Simulation summary

With r²SCAN+U+rVV10, we obtain for Br6Co2RbTl (space group C2/c) a net moment of 0.00 μB/atom.